DFT results

We ran DFT (r2SCAN) on NiRuSn<sub>4</sub> (I4/mcm) and found that its E<sub>hull</sub> is 91 meV per atom, its cohesive energy (E<sub>coh</sub>) is 4.07 eV atom⁻¹, its density of states at the Fermi level is 0.41 per eV per atom, its Sommerfeld parameter γ from the bare DOS at E<sub>F</sub> is 5.82 mJ/(mol K²), its mass density is 9.03 g cm⁻³ and its energy of formation including the spin-orbit interaction is -0.067 eV atom⁻¹.
When Sr4Ni3Bi8 (P-4m2) is calculated with r2SCAN+rVV10, the E<sub>hull</sub> is 94 meV per atom, the cohesive energy (E<sub>coh</sub>) is 3.35 eV atom⁻¹, the density of states at the Fermi level is 0.60 per eV per atom, the Sommerfeld parameter γ from the bare DOS at E<sub>F</sub> is 21.3 mJ/(mol K²), the mass density is 8.41 g cm⁻³ and the energy of formation including the spin-orbit interaction is -0.481 eV atom⁻¹.
When NbVAl<sub>6</sub> (P4/mmm) is calculated with DFT (r2SCAN), the E<sub>hull</sub> is 6 meV per atom, the cohesive energy (E<sub>coh</sub>) is 4.48 eV atom⁻¹, the density of states at the Fermi level is 0.15 per eV per atom, the Sommerfeld parameter γ from the bare DOS at E<sub>F</sub> is 2.88 mJ/(mol K²) and the mass density is 4.20 g cm⁻³.
When La5YAg4 (P4/mmm) is calculated with DFT (r2SCAN), the E<sub>hull</sub> is 27 meV per atom, the cohesive energy (E<sub>coh</sub>) is 3.72 eV atom⁻¹, the density of states at the Fermi level is 0.92 per eV per atom, the Sommerfeld parameter γ from the bare DOS at E<sub>F</sub> is 21.7 mJ/(mol K²) and the mass density is 6.84 g cm⁻³.
When Ta<sub>6</sub>MnRu (I4/mmm) is calculated with DFT (r2SCAN), the E<sub>hull</sub> is 43 meV per atom, the cohesive energy (E<sub>coh</sub>) is 7.32 eV atom⁻¹, the density of states at the Fermi level is 0.49 per eV per atom, the Sommerfeld parameter γ from the bare DOS at E<sub>F</sub> is 9.20 mJ/(mol K²), the mass density is 15.63 g cm⁻³ and the energy of formation including the spin-orbit interaction is -0.172 eV atom⁻¹.
When Mg<sub>3</sub>Pd<sub>2</sub>Ga<sub>7</sub> (R-3m) is calculated with DFT (r2SCAN), the E<sub>hull</sub> is 108 meV per atom, the cohesive energy (E<sub>coh</sub>) is 3.02 eV atom⁻¹, the density of states at the Fermi level is 0.34 per eV per atom, the Sommerfeld parameter γ from the bare DOS at E<sub>F</sub> is 9.6 mJ/(mol K²) and the mass density is 6.16 g cm⁻³.
We ran DFT (r2SCAN) on MgGeP (R-3m) and found that its E<sub>hull</sub> is 96 meV per atom, its cohesive energy (E<sub>coh</sub>) is 3.37 eV atom⁻¹, its density of states at the Fermi level is 0.04 per eV per atom, its Sommerfeld parameter γ from the bare DOS at E<sub>F</sub> is 0.30 mJ/(mol K²) and its mass density is 3.14 g cm⁻³.
When SrPdPtSi<sub>2</sub> (I-4m2) is calculated with DFT (r2SCAN), the E<sub>hull</sub> is 29 meV per atom, the cohesive energy (E<sub>coh</sub>) is 5.04 eV atom⁻¹, the density of states at the Fermi level is 0.51 per eV per atom, the Sommerfeld parameter γ from the bare DOS at E<sub>F</sub> is 5.95 mJ/(mol K²), the mass density is 7.99 g cm⁻³ and the energy of formation including the spin-orbit interaction is -0.844 eV atom⁻¹.